With DD-RSH-CAM, we obtain for Co on Au's site in Au2(SeO3)2(SeO4) (Cmc21) a (+/0) donor level above the valence band of 0.55 eV, a donor ionization energy (+/0) of 3.44 eV, an acceptor ionization energy (0/-) of 1.94 eV and a (0/-) acceptor level below the conduction band of 2.05 eV.
Calculations on F vacancy in Pb2(SO4)F2 (C2/c) with DD-RSH-CAM (remark: further charges may be stable) yield a (+/-) transition level above the valence band of 4.36 eV and a (+/-) transition level below the conduction band of 2.15 eV.